CdN2Si [I-42d], (001) plane strained biaxially by -2.25%
functional: HSE06
calculated direct band gap: 3.755 eV

Zr5Si3 [P-31m], Al substituting for Si, 1 in 18
functional: MS-B86bl
remark: doubtful: it includes the strain energy of another functional's geometry
substitution energy E_sub: 1.23 eV